formula & space group & theory & remark & result \\
\hline
AlCd & Fd$\bar{3}$m & LDA & - & volume of the unit cell (Z = 8) 303.0 Å³ \\
V4C3As & P63/mmc & r2SCAN & - & conventional cell volume (16 atoms) 164.5 Å³ \\
HInPd$_3$ & Pm$\bar{3}$m & r2SCAN & - & cell volume (Z = 1) 66.15 Å³ \\
CrF$_6$Mg$_2$ & P2/m & r²SCAN+U & - & volume of the unit cell 117.5 Å³; number of formula units Z 1 \\
MoMnB4 & Pmmm & PET-OMat-S (machine-learned potential) & - & unit-cell volume 49.62 Å³; number of formula units Z 1 \\
FrRbSeS3 & Cm & r2SCAN & doubtful: it relaxed to a cell whose proportions differ from the given one's by over 8% & unit cell volume (Z = 2) 390.4 Å³ \\
AuPdSc$_2$ & P4/mmm & PBEsol & - & unit-cell volume 72.72 Å³; number of formula units Z 1 \\
AlIn$_2$N$_8$Sc$_2$Y$_3$ & P2/m & r2SCAN & - & volume of the conventional unit cell (Z = 1) 202.3 Å³ \\
Na3TaS2Se2 & Fmm2 & PBEsol & - & conventional cell volume (32 atoms) 764.2 Å³ \\
KO$_6$Rb & C2/m & SG4 & - & unit cell volume 282.7 Å³; number of atoms in the cell 16 \\
MoS$_3$SeSn & Pm & rVV10 & - & cell volume (Z = 1) 135.3 Å³ \\
divanadium trisulfide (V$_2$S$_3$) & R$\bar{3}$c & r2SCAN & - & unit-cell volume (hexagonal axes) 466.6 Å³; number of atoms in the cell 30; volume per atom 15.55 Å³ \\
Cs2GeI4 & I4/mmm & PET-OMat-S+D3(BJ) (machine-learned potential) & - & unit cell volume 656.3 Å³; number of atoms in the cell 14 \\
Mg2Ni10AsP3 & C2 & HSE06 & - & unit cell volume (32 atoms) 396.1 Å³ \\
Cu$_2$LaO$_4$Y & P2/m & MACE-MPA-0 (machine-learned potential) & - & conventional cell volume (8 atoms) 136.9 Å³ \\
MgNd$_2$ & Cmcm & r²SCAN+rVV10 & - & cell volume (Z = 4) 375.8 Å³ \\